At the r²SCAN level, Zr2Si2SeS (P4mm) shows an energy above hull (E_hull) of 10 meV per atom, an atomisation energy per atom of 5.64 eV atom⁻¹, a density of states at the Fermi energy of 0.10 per eV per atom, a band-structure Sommerfeld coefficient γ_band of 1.38 mJ/(mol K²) and a ρ_calc of 5.40 g/cm^3.

According to r²SCAN+U+rVV10, the silver manganese bromide Ag3MnBr8 (C2/m, #12) has an energy above hull (E_hull) of 18 meV per atom, a density of states at the Fermi energy of 0.46 per eV per atom, a band-structure Sommerfeld coefficient γ_band of 13.0 mJ/(mol K²) and a ρ_calc of 5.20 g/cm^3.

According to PBEsol+DMFT, ZrTaFe2 (P4/mmm) (on the lattice of ZrTaRu2) has a Sommerfeld parameter γ of 29.668 mJ/(mol K²).

At the r²SCAN level, CaGeO3 wollastonite (P-1) shows a constant-volume heat capacity at 50 K of 14.5 J/(mol K), a constant-volume heat capacity at 100 K of 41.5 J/(mol K), a constant-volume heat capacity at 200 K of 76.0 J/(mol K), a constant-volume heat capacity at 298 K of 94.0 J/(mol K), a constant-volume heat capacity at 600 K of 114.0 J/(mol K) and a constant-volume heat capacity at 1000 K of 120.5 J/(mol K).